Computed values

Q: What does r2SCAN+U give for V3Ba2F12 (P-1, triclinic)?
A: The energy above hull is 10 meV/atom and the density is 4.65 g/cm³.

Q: What does r²SCAN give for Hg2Fr3F9 (P-3m1, trigonal)?
A: The energy above hull is 32 meV/atom, the density is 6.93 g/cm³ and the formation energy with spin-orbit coupling is -2.025 eV/atom.